compound; space group; system; method; remark; result; experiment
monoclinic Ag2ZrS3; Cc; -; r2SCAN shifted to the HSE06 gap; -; "computed excess of the optical onset over the energy gap 0.24 eV; direct optical absorption onset E_onset at 10 μm⁻¹ 2.18 eV; absorption coefficient at 589 nm from direct transitions 7.8 per μm; ideal PCE at 0.5 μm absorber thickness (direct transitions only) 23.6 %"; -
monoclinic Bi7Fe3Ti3O21; Cm; -; r2SCAN+U; -; "hydrostatic pressure coefficient of the energy gap -23.4 meV/GPa; computed volumetric deformation potential of the energy gap 1.83 eV; computed a_V (lowest direct gap) 1.83 eV; volume scaling exponent of the magnetic moment 0.15; B 78.3 GPa"; -
monoclinic Rb2Ag2ThTe4; C2/m; -; r2SCAN with spin–orbit coupling; -; r2SCAN band gap with spin-orbit coupling 0.89 eV; -
triclinic C10H18O4Pb; P-1; -; r2SCAN+rVV10; -; "C45 -0.7 GPa; C46 1.1 GPa; C56 -0.3 GPa"; -
trigonal ScLaPt2Al2; P-3m1; -; r²SCAN; -; lowest zone-centre optic mode frequency (negative when imaginary) 66.26 cm⁻¹; -
monoclinic Cu2CdGeTeSe3; Cm; n-type carriers; HSE06 with spin–orbit coupling; -; "thermoelectric power at room temperature and a carrier density of 1e+18 cm⁻³ -198 μV/K; thermoelectric power at room temperature and a carrier density of 1e+19 cm⁻³ -78 μV/K; thermoelectric power at room temperature and a carrier density of 1e+20 cm⁻³ -43 μV/K"; -
AlInN2 (110) [wurtzite (10-10)] contacted by Nb4O5 (101); -; -; r2SCAN+rVV10 with HSE06 band edges; this method failed a lab check: a barrier's change between two metals on one substrate; "Schottky barrier Φ_n 0.02 eV; Schottky barrier Φ_p 2.50 eV"; -
cubic TiNi2Pb; Fm-3m; -; OFR2; -; computed band gap E_g 0.00 eV; -
triclinic C6H16O14; P-1; -0.5% isotropic strain within the (001) plane; HISS; -; conduction-band effective mass 0.68 m_0; -
MgTiSn(PO4)3; R3c; -; r2SCAN+U; -; "magnitude of the Ti quadrupole coupling constant 55.0 MHz; highest ν_NQR(Ti) 11.8 MHz; V_zz at the Sn nucleus 0.65 ×10²¹ V/m²; η_Q(Sn) 0.00; V_zz at the P nucleus 1.93 ×10²¹ V/m²; η_Q(P) 0.70"; -
NaTaF6; Fm-3m; -; r2SCAN shifted to the HSE06 gap; -; "n_∞ 1.38; electronic part of the relative permittivity (ε_el) 1.90; refractive index n (λ = 589 nm) 1.39; V-number 67; direct optical absorption onset E_onset at 1 μm⁻¹ 8.75 eV; computed excess of the optical onset over the energy gap 0.06 eV"; -
Ba2CaPdO6; Fm-3m; -; r²SCAN; -; volume 14.6 A^3/atom; -
orthorhombic V3C2; Cmcm; -; r²SCAN; -; bulk modulus K 288 GPa; -
Ba6IrPtAu2; R3; -; r²SCAN; -; bulk modulus K 26 GPa; -
CaMg4Zn; Pmma; -; r²SCAN; -; "modulus of elasticity in shear 19.6 GPa; Young's modulus E 50.1 GPa; Poisson's ratio 0.28; calculated density 2.34 g/cc; B 37.1 GPa; universal elastic anisotropy index 3.9"; -
tetragonal Fe2BiO; I4_1/amd; -; r2SCAN, from the optical spectrum; -; free-carrier plasma energy 2.49 eV; -
cubic mercury sulfide; I-43m; -; r2SCAN+rVV10; -; bulk modulus K 47 GPa; HgS (phase not stated): bulk modulus = 68.6 GPa
orthorhombic DyScS3; Pnma; (100)-oriented surface; r²SCAN; -; E_surf 0.86 J/m²; -
CoNiAgIr; Pmm2; -; GGA-PBEsol; -; lowest zone-centre optic mode frequency (negative when imaginary) 104.2 cm⁻¹; -
EuSbO4; P21/c; at 300 K; r²SCAN; -; "cubic anharmonic force as a percentage of the harmonic force at classical thermal displacements 14; Γ_4ph as a percentage of Γ_total for heat-carrying phonons 6; percentage of κ_lat carried by phonon coherences 6"; -
barium tungstate-II; -; Cl replacing O (Cl_O), site multiplicity 4, Wyckoff letter e, coordinates 0.14 0.75 0.71; r2SCAN with HSE06 band edges; further charges may be stable; "ZPL position for hole capture by a center of charge 0 3.86 eV; E_rel (h⁺ capture at q = 0) 1.02 eV; average phonon energy for hole capture in charge state 0 71 meV; lower bound on the electron–phonon coupling strength (Huang–Rhys S) for hole capture at defect charge 0 14.3; classical barrier height E_b for nonradiative h⁺ capture at q = 0 1.99 eV; PL peak position for radiative hole capture by the 0 charge state 2.84 eV"; -
orthorhombic dicalcium aluminate; Ima2; N replacing O (N_O), 8c site (0.14, 0.06, 0.48); r2SCAN with HSE06 band edges; further charges may be stable; PL FWHM (300 K, electron capture, initial charge 0) 0.74 eV; -
orthorhombic RbLiNpTe3; Cmcm; -; r2SCAN+rVV10 shifted to the HSE06 gap; -; "computed excess of the optical onset over the energy gap 0.08 eV; direct optical absorption onset E_onset at 10 μm⁻¹ 1.72 eV; absorption coefficient at 589 nm from direct transitions 17 per μm; ideal PCE at 0.5 μm absorber thickness (direct transitions only) 29.7 %"; -
P4/nmm HfSiS(001) on P42/mnm NiF2(100); -; -; r2SCAN+rVV10; this method failed a lab check: work of separation; ideal work of separation 0.25 J/m²; -
hexagonal Ba5Al5P; P-6m2; -; r²SCAN; -; "ε_2^inter(3 eV) 14; ε_2^inter(5 eV) 4.1"; -
tetragonal Ba3Mn3Hg2As3; P4/nmm; -; r²SCAN; -; "calculated density 6.74 g/cc; formation energy with respect to competing phases 46 meV atom⁻¹; atomisation energy per atom 3.14 eV per atom; DOS at E_F 0.58 per eV per atom"; -
Ti14SiO30; P-42m; -; r²SCAN; -; "calculated density 3.48 g/cc; atomisation energy per atom 6.72 eV per atom"; -
C4H10I3NZr; P-1; -; r2SCAN+rVV10; -; "distance to the convex hull 94 meV atom⁻¹; atomisation energy per atom 4.04 eV per atom; calculated density 3.26 g/cc; ΔE_f with SOC -0.388 eV per atom"; -
P-4m2 CdZnTe2(100) [zincblende (110)] on F-43m InAs(110); -; -; r2SCAN+rVV10; not checked against measurements; "valence band offset (CdZnTe2 relative to InAs) 0.02 eV; conduction band offset (CdZnTe2 relative to InAs) 1.11 eV"; -
tetragonal Zr6AuBi; I4/mmm; -; r²SCAN; -; "ω_p 2.23 eV; v_F,rms 1.95 ×10⁵ m/s; resistivity–mean free path product (ρλ) 21.9 ×10⁻¹⁶ Ω m²; ω_p,min 2.17 eV; largest principal value of ω_p 2.34 eV; ρλ product along the best axis 21.2 ×10⁻¹⁶ Ω m²"; -
tetragonal Zr3Ru2Au; P4/mmm; -; r²SCAN; -; "reflectivity for light of wavelength 450 nm 46 %; reflectivity for light of wavelength 550 nm 51 %; reflectivity for light of wavelength 633 nm 54 %; reflectivity for light of wavelength 650 nm 55 %"; -
trigonal Ag3In2; P-3m1; -; r²SCAN; -; "C11 98.2 GPa; C12 69.7 GPa; C13 45.8 GPa; C33 160 GPa; C44 26.8 GPa; C14 -9.1 GPa"; -